Computed values

formula	space group	method	400–700 nm absorption cross section per volume of a sphere in water in the small-particle limit [μm²/μm³]	700–1350 nm absorption cross section per volume of a sphere in water in the small-particle limit [μm²/μm³]
Zr₃NbRh₂	P4/mmm, No. 123	DFT (r2SCAN)	16	3.9
Heusler Co₂ZrSn	-	DFT (r2SCAN)	6.5	2.7
Ti₃Nb₃Si₄	Amm2, No. 38	DFT (r2SCAN)	13	4.5
Au₃Ge	Pmm2, No. 25	DFT (r2SCAN)	16	2.8
Sc₂TlP	R3̄m, No. 166	DFT (r2SCAN)	15	6.1
Zr₂Pt₄Zn₃	C2/m, No. 12	DFT (r2SCAN)	13	4.4
TaNb₅Sb₂	P4̄m2, No. 115	DFT (r2SCAN)	9.9	3.7
Eu5Bi3	P63/mcm	r²SCAN+rVV10	12	4.6
Mo₂MnFe₃	P6₃/mmc, No. 194	DFT (r2SCAN)	10	3.1
Ba₂GaSnN	P2₁/m, No. 11	r²SCAN+rVV10	15	4.6
Co₅Ge₇	I4mm, No. 107	DFT (r2SCAN)	11	4.4
Ir6ZnGa5	Immm	DFT (r2SCAN)	14	6.1
Y₃NiPd₂	P4/mmm, No. 123	DFT (r2SCAN)	29	8.0
SrFeRuGe₂	I4̄m2, No. 119	DFT (r2SCAN)	14	5.6
Sr₂Pd₅Sb₂	P4/mmm, No. 123	DFT (r2SCAN)	21	11
Au₈InSi₂	C2/m, No. 12	DFT (r2SCAN)	16	3.4